[PBEsol+DMFT at 600 K with a fixed double counting] L12 PtNi3 (space group Pm-3m), double counting: fixed, bands: pbesol, kelvin: 600: spectral weight on magnetic ions normalised to the total at the poorer edge of the DMFT energy gap, assigned 0 if there is no gap or a broad band sets it = 0.00 %
[r2SCAN+DMFT at 600 K with U = 7.9 eV and a fixed double counting] Co8NiGe (space group Cmmm), u: 7.9, double counting: fixed, bands: r2scan, kelvin: 600: spectral weight on magnetic ions normalised to the total at the poorer edge of the DMFT energy gap, assigned 0 if there is no gap or a broad band sets it = 0.00 %
[r2SCAN+DMFT at 600 K with a fixed double counting] Mn2NiSn (space group F-43m), double counting: fixed, kelvin: 600: spectral weight on magnetic ions normalised to the total at the poorer edge of the DMFT energy gap, assigned 0 if there is no gap or a broad band sets it = 0.00 %
[PBEsol+DMFT at 600 K with a fixed double counting] IrCr (space group P-6m2): spectral weight on magnetic ions normalised to the total at the poorer edge of the DMFT energy gap, assigned 0 if there is no gap or a broad band sets it = 0.00 %
[r2SCAN+DMFT at 600 K with a fixed double counting] CuV2Se4 (space group Fd-3m), double counting: fixed, bands: r2scan, kelvin: 600: spectral weight on magnetic ions normalised to the total at the poorer edge of the DMFT energy gap, assigned 0 if there is no gap or a broad band sets it = 0.00 %
[r2SCAN+DMFT at 600 K] Ba2TiNbO6 (space group I41/amd), double counting: following, bands: r2scan, kelvin: 600: spectral weight on magnetic ions normalised to the total at the poorer edge of the DMFT energy gap, assigned 0 if there is no gap or a broad band sets it = 0.00 %
[PBEsol+DMFT at 600 K with a fixed double counting] Ni2CuCa3N3 (space group Cccm), double counting: fixed, bands: pbesol, kelvin: 600: spectral weight on magnetic ions normalised to the total at the poorer edge of the DMFT energy gap, assigned 0 if there is no gap or a broad band sets it = 0.00 %
[r2SCAN+DMFT at 600 K with a fixed double counting] Ti2ZrO (space group Cmmm): spectral weight on magnetic ions normalised to the total at the poorer edge of the DMFT energy gap, assigned 0 if there is no gap or a broad band sets it = 0.00 %
[PBEsol+DMFT at 600 K with a fixed double counting] Pd5CoGe3 (space group Amm2), double counting: fixed, bands: pbesol, kelvin: 600: spectral weight on magnetic ions normalised to the total at the poorer edge of the DMFT energy gap, assigned 0 if there is no gap or a broad band sets it = 0.00 %
[r2SCAN+DMFT at 600 K with a fixed double counting] Fe5Al4Si (space group P4/mmm): spectral weight on magnetic ions normalised to the total at the poorer edge of the DMFT energy gap, assigned 0 if there is no gap or a broad band sets it = 0.00 %
[PBEsol+DMFT at 600 K with a fixed double counting] Ti2CdSe4 (space group C2/m): spectral weight on magnetic ions normalised to the total at the poorer edge of the DMFT energy gap, assigned 0 if there is no gap or a broad band sets it = 0.00 %
[r2SCAN+DMFT at 600 K with a fixed double counting] Ga6FeSi2 (space group P-62m): spectral weight on magnetic ions normalised to the total at the poorer edge of the DMFT energy gap, assigned 0 if there is no gap or a broad band sets it = 0.00 %
[r2SCAN+DMFT at 600 K with a fixed double counting] Cu7Mn (space group Fm-3m): spectral weight on magnetic ions normalised to the total at the poorer edge of the DMFT energy gap, assigned 0 if there is no gap or a broad band sets it = 0.00 %, average long-lived magnetic moment of the Mn atoms from DMFT = 3.46 Bohr magnetons
[PBEsol+DMFT at 600 K with U = 4.9 eV and a fixed double counting] V2Li3Sb4 (space group P63/mmc), u: 4.9, double counting: fixed, bands: pbesol, kelvin: 600: spectral weight on magnetic ions normalised to the total at the poorer edge of the DMFT energy gap, assigned 0 if there is no gap or a broad band sets it = 0.00 %
[r2SCAN+DMFT at 600 K with a fixed double counting] Th2FeRuC2H2 (space group Pmmm), double counting: fixed, bands: r2scan, kelvin: 600: spectral weight on magnetic ions normalised to the total at the poorer edge of the DMFT energy gap, assigned 0 if there is no gap or a broad band sets it = 0.00 %
[PBEsol+DMFT at 600 K with a fixed double counting] RuMn3Ta2 (space group P63/mmc): spectral weight on magnetic ions normalised to the total at the poorer edge of the DMFT energy gap, assigned 0 if there is no gap or a broad band sets it = 0.00 %
[r2SCAN+DMFT at 600 K] In2Ir2O7 (space group Fd-3m): spectral weight on magnetic ions normalised to the total at the poorer edge of the DMFT energy gap, assigned 0 if there is no gap or a broad band sets it = 0.00 %
[PBEsol+DMFT at 600 K] Pt3CoO6 (space group Cmmm): spectral weight on magnetic ions normalised to the total at the poorer edge of the DMFT energy gap, assigned 0 if there is no gap or a broad band sets it = 0.00 %
[r2SCAN+DMFT at 600 K with J = 0.5 eV and a fixed double counting] Al10Mn3 (space group P63/mmc), j: 0.5, double counting: fixed, bands: r2scan, kelvin: 600: spectral weight on magnetic ions normalised to the total at the poorer edge of the DMFT energy gap, assigned 0 if there is no gap or a broad band sets it = 0.00 %
[r2SCAN+DMFT at 600 K with a fixed double counting] Co3Ge (space group Fm-3m), double counting: fixed, bands: r2scan, kelvin: 600: spectral weight on magnetic ions normalised to the total at the poorer edge of the DMFT energy gap, assigned 0 if there is no gap or a broad band sets it = 0.00 %
[PBEsol+DMFT at 600 K with a fixed double counting] CrTlTe2 (space group P-3m1), double counting: fixed, kelvin: 600: spectral weight on magnetic ions normalised to the total at the poorer edge of the DMFT energy gap, assigned 0 if there is no gap or a broad band sets it = 0.00 %
[r2SCAN+DMFT at 600 K with a fixed double counting] AlFeRu2 (space group Fm-3m), double counting: fixed, kelvin: 600: spectral weight on magnetic ions normalised to the total at the poorer edge of the DMFT energy gap, assigned 0 if there is no gap or a broad band sets it = 0.00 %
[PBEsol+DMFT at 600 K with J = 0.92 eV and a fixed double counting] Mn6Ti4GeSi (space group P-3m1), j: 0.92, double counting: fixed, bands: pbesol, kelvin: 600: spectral weight on magnetic ions normalised to the total at the poorer edge of the DMFT energy gap, assigned 0 if there is no gap or a broad band sets it = 0.00 %
[r2SCAN+DMFT at 600 K with a fixed double counting] K2Cu4NiCoS5 (space group I-4m2), double counting: fixed, bands: r2scan, kelvin: 600: spectral weight on magnetic ions normalised to the total at the poorer edge of the DMFT energy gap, assigned 0 if there is no gap or a broad band sets it = 0.00 %